Q: What does r²SCAN give for Ni8Ga2B (Immm)?
A: The volume of the conventional unit cell is 235.2 Å³ and the number of formula units Z is 2.

Task: estimate the r²SCAN result for HfPtGa (Pnma).
Answer: volume of the conventional unit cell 207.2 Å³, number of atoms in the cell 12 and volume per atom 17.27 Å³

Task: estimate the r²SCAN result for Ba$_3$CaH$_7$ (Cmcm).
Answer: unit cell volume (44 atoms) 901.6 Å³

Task: estimate the r²SCAN result for CaTc$_2$ (P6$_3$/mmc).
Answer: cell volume V 218.0 Å³ and number of atoms in the cell 12